{"formula": "SrLa₂C₆", "sg": "P2₁/c", "case": "temperature: 300", "xc": "DFT (r2SCAN)", "lattice thermal conductivity along the c axis at 300 K (BTE, r2SCAN) [W m-1 K-1]": 3.46}
{"formula": "Nd₂MoO₆", "sg": "C2/c", "case": "temperature: 300", "xc": "DFT (r2SCAN)", "lattice thermal conductivity along the c axis at 300 K (BTE, r2SCAN) [W m-1 K-1]": 3.02}
{"formula": "CuInSiS₄", "sg": "I-4", "case": "temperature: 300", "xc": "DFT (r2SCAN)", "lattice thermal conductivity along the c axis at 300 K (BTE, r2SCAN) [W m-1 K-1]": 9.55}
{"formula": "AgMg₂AlTe₄", "sg": "I-4", "case": "temperature: 300, grain: 20", "xc": "DFT (r2SCAN)", "lattice thermal conductivity along the c axis at 300 K (BTE, r2SCAN) [W m-1 K-1]": 2.63}
{"formula": "TiNiGe half-Heusler", "case": "temperature: 300, grain: 20", "xc": "r2SCAN+rVV10", "lattice thermal conductivity along the c axis at 300 K (BTE, r2SCAN) [W m-1 K-1]": 26.83}
{"formula": "Be₂B₂O₅", "sg": "Cm", "case": "temperature: 300", "xc": "DFT (r2SCAN)", "lattice thermal conductivity along the c axis at 300 K (BTE, r2SCAN) [W m-1 K-1]": 64.47}
{"formula": "CaMgSe₂", "sg": "R-3m", "case": "temperature: 300", "xc": "r2SCAN+rVV10", "lattice thermal conductivity along the c axis at 300 K (BTE, r2SCAN) [W m-1 K-1]": 7.47}
{"formula": "Sr3YBi3", "sg": "P213", "case": "temperature: 300", "xc": "r2SCAN+rVV10", "lattice thermal conductivity along the c axis at 300 K (BTE, r2SCAN) [W m-1 K-1]": 0.94}